Computed values

Sn2GaBr5 (Pbcn, No. 60) was studied in r2SCAN+rVV10, where its formation energy from the elements equals -0.74 eV per atom.